First-principles data

Crystal	Case	Theory	Remark	Result
Zr0.1818Al0.1818O0.6364 glass	C_i, site average, EF − EV = 0, C reference: graphite	DFT (r2SCAN)	the same calculation in HSE06 failed its lab check; a learned potential made the glass	E_form for charge state +4 -4.33 eV; E_form for charge state +3 -1.64 eV; E_form for charge state +2 -0.57 eV; E_form for charge state +1 2.06 eV; E_form for charge state 0 4.62 eV; E_form for charge state -1 7.33 eV
amorphous InGaZnO4	Au on In's site, mean over sites, Fermi level at the valence band's top, against fcc Au and tetragonal In	DFT (r2SCAN)	the same calculation in HSE06 failed its lab check; a learned potential made the glass	E_form for charge state +1 4.63 eV; E_form for charge state 0 4.71 eV; E_form for charge state -1 6.31 eV; E_form for charge state -2 7.57 eV
Zr0.3333O0.6667 glass	Ag_i, averaged over sites, Fermi level at the valence band maximum, referenced to fcc Ag	DFT (r2SCAN)	the same calculation in HSE06 failed its lab check; a learned potential made the glass	E_form for charge state +2 -1.24 eV; E_form for charge state +1 -0.82 eV; E_form for charge state 0 2.63 eV; E_form for charge state -1 5.81 eV